We ran r2SCAN+U on KCu2ScAl2Si2O12 (#2) and found that its unit cell volume (Z = 1) is 250.8 Å³ and its volume per atom is 12.54 Å³.
When TiZn4 (Imma) is calculated with r2SCAN meta-GGA, the unit cell volume is 291.4 Å³, the number of formula units Z is 4 and the volume per atom is 14.57 Å³.